Computed values

## chromium iron silicide Cr$_{17}$FeSi$_{36}$ in P4/mmm, no. 123, compare: mixture
DFT (PBEsol) results
GGA-PBEsol atomic volume: 11.60 Å³ per atom
PBEsol formation enthalpy ΔH$_{f}$ at 0 K: -0.470 eV/atom
maximum local magnetic moment (PBEsol): 0.84 Bohr magnetons